Computed values

According to r²SCAN+rVV10, hexagonal GdTlS2 (P6_3/mmc) has an E_form of -1.69 eV atom⁻¹.
According to r²SCAN with HSE06 band edges, Zn on H-terminated diamond(111) (remark: this method failed its lab check) has an electron Schottky barrier of 4.78 eV and a hole Schottky barrier of 0.52 eV.